Calculations on the monoclinic HfZrO4(10-2) [ferroelectric hafnia (210)]/orthorhombic Bi2SiO5(100) interface with r2SCAN+rVV10 yield a shortest interatomic distance across the interface of 2.11 Å.
With r2SCAN+rVV10, we obtain for the hexagonal NbN(10-10)/hexagonal Na3Sb(0001) interface a shortest interatomic distance across the interface of 2.37 Å and an interface dipole potential step ΔV of 2.54 eV.
Calculations on the Mn5Si3-type Y5Si3(0001)/orthorhombic GeS(100) interface with r2SCAN+rVV10 yield a shortest interatomic distance across the interface of 2.33 Å and an interface dipole potential step ΔV of -2.05 eV.
Calculations on the monoclinic As2Te3(001)/rhombohedral LaAlO3(01-12) interface with r2SCAN+rVV10 yield a shortest interatomic distance across the interface of 1.77 Å.
With r2SCAN+rVV10, we obtain for the hexagonal MoN(10-10)/tetragonal BaSrTi2O6(110) [perovskite (100)] interface a shortest interatomic distance across the interface of 1.94 Å and an interface dipole potential step ΔV of 0.259 eV.
With r2SCAN+rVV10, we obtain for the tetragonal NbAs(001)/Mn5Si3-type Y5Si3(10-10) interface a shortest interatomic distance across the interface of 2.78 Å and a contact potential of 1.07 eV.
With r2SCAN+rVV10, we obtain for the hexagonal Pd2Si(10-10)/orthorhombic Ag2GeS3(100) interface a shortest interatomic distance across the interface of 2.51 Å and an interface dipole potential step ΔV of -0.339 eV.
With r2SCAN+rVV10, we obtain for the cubic NiAl(111)/trigonal SrSb2O6(10-11) interface a shortest interatomic distance across the interface of 1.72 Å and an interface dipole potential step ΔV of -0.715 eV.
Calculations on the tetragonal Pd4Se(100)/tetragonal Ga2AsP(100) [zincblende (110)] interface with r2SCAN+rVV10 yield a shortest interatomic distance across the interface of 2.27 Å.
With r2SCAN+rVV10, we obtain for the β-Mo2N(101)/tetragonal CdZnTe2(100) [zincblende (110)] interface a shortest interatomic distance across the interface of 2.61 Å and an interface dipole potential step ΔV of -0.641 eV.
With r2SCAN+rVV10, we obtain for the α2-Ti3Al(0001)/tetragonal Ba2TiSi2O8(100) interface a shortest interatomic distance across the interface of 2.03 Å and an interface dipole potential step ΔV of 1.44 eV.
With r2SCAN+rVV10, we obtain for I4/mcm Ta2Ni(211) on Pnma SnSe(100) a shortest interatomic distance across the interface of 2.30 Å and an interface dipole potential step ΔV of 0.73 eV.
Calculations on Fm-3m Au(111) on Fmmm Rb2P3(111) with r2SCAN+rVV10 yield a shortest interatomic distance across the interface of 2.46 Å and an interface dipole potential step ΔV of 2.72 eV.
With r2SCAN+rVV10, we obtain for the CrB-type TaB(010)/tetragonal KAlF4(001) interface a shortest interatomic distance across the interface of 3.19 Å and an interface dipole potential step ΔV of 0.55 eV.
Calculations on the cubic FeRh(100)/cubic Si(100) interface with r2SCAN+rVV10 yield a shortest interatomic distance across the interface of 2.30 Å and an interface dipole potential step ΔV of -0.50 eV.
With r2SCAN+rVV10, we obtain for the trigonal HfTe2(0001)/hexagonal perovskite Ba5Ta4O15(0001) interface a shortest interatomic distance across the interface of 3.42 Å and an interface dipole potential step ΔV of 0.410 eV.
With r2SCAN+rVV10, we obtain for Fm-3m NbN(100) on Pnma Cs2S(001) a shortest interatomic distance across the interface of 2.68 Å and an interface dipole potential step ΔV of 1.81 eV.
Calculations on the orthorhombic Co2Si(101)/cubic CdS(110) interface with r2SCAN+rVV10 yield a shortest interatomic distance across the interface of 2.13 Å and an interface dipole potential step ΔV of 0.384 eV.
With r2SCAN+rVV10, we obtain for the tetragonal Mo2B(101)/orthorhombic YFeO3(001) interface a shortest interatomic distance across the interface of 1.99 Å and an interface dipole potential step ΔV of 0.34 eV.
With r2SCAN+rVV10, we obtain for the cubic ScN(100)/hexagonal SrTa4O11(10-12) interface a shortest interatomic distance across the interface of 1.96 Å.
Calculations on the tetragonal Ba2ZrO4(001)/post-perovskite CaPtO3(010) interface with r2SCAN+rVV10 yield a shortest interatomic distance across the interface of 2.24 Å.
With r2SCAN+rVV10, we obtain for the bcc Na(100)/wurtzite-derived Mg2PN3(100) interface a shortest interatomic distance across the interface of 2.34 Å and an interface dipole potential step ΔV of 0.524 eV.
Calculations on the bcc Cr(100)/monoclinic B4C(010) interface with r2SCAN+rVV10 yield a shortest interatomic distance across the interface of 1.86 Å.
With r2SCAN+rVV10, we obtain for the hexagonal TaB2(10-12)/cubic MgSe2(100) interface a shortest interatomic distance across the interface of 2.56 Å and an interface dipole potential step ΔV of -0.27 eV.
Calculations on C2/m Ni3Sn4(100) on R-3m YOF(0001) with r2SCAN+rVV10 yield a shortest interatomic distance across the interface of 2.02 Å and an interface dipole potential step ΔV of 0.77 eV.
Calculations on the TaN(11-20) [P-62m]/bcc Mo(100) interface, fit 3 with r2SCAN+rVV10 yield a shortest interatomic distance across the interface of 2.01 Å.
Calculations on Fm-3m NbC(100) on Ibam Ba2ZnBi2(010) with r2SCAN+rVV10 yield a shortest interatomic distance across the interface of 3.12 Å and an interface dipole potential step ΔV of 0.87 eV.
With r2SCAN+rVV10, we obtain for the monoclinic CuAl(001)/rhombohedral NaInS2(10-14) interface a shortest interatomic distance across the interface of 2.28 Å and an interface dipole potential step ΔV of 0.824 eV.
Calculations on the orthorhombic GeSe(100)/trigonal GeO2(10-11) interface with r2SCAN+rVV10 yield a shortest interatomic distance across the interface of 1.81 Å.
With r2SCAN+rVV10, we obtain for the cubic LaMg(110)/tetragonal ZnGeAs2(110) interface a shortest interatomic distance across the interface of 2.76 Å and an interface dipole potential step ΔV of -1.16 eV.
Calculations on the cuprite Cu2O(110)/orthorhombic BaMgF4(010) interface with r2SCAN+rVV10 yield a shortest interatomic distance across the interface of 1.93 Å and an interface dipole potential step ΔV of -0.15 eV.
With r2SCAN+rVV10, we obtain for the tetragonal NbAs(001)/hexagonal TaSi2(0001) interface a shortest interatomic distance across the interface of 2.58 Å.